First-principles data

r2SCAN meta-GGA gives Sr2PtZn2 in C2/m, No. 12 a unscreened plasma energy of free electrons of 3.34 eV, a least unscreened plasma energy over polarisations of 2.80 eV, a lowest plasmon of 9.93 eV, a plasmonic quality −ε1/ε2 at 633 nm of 0.62, a sunlight absorbed by an opaque piece of 38 % and a daylight through a 10 nm film of 43 %.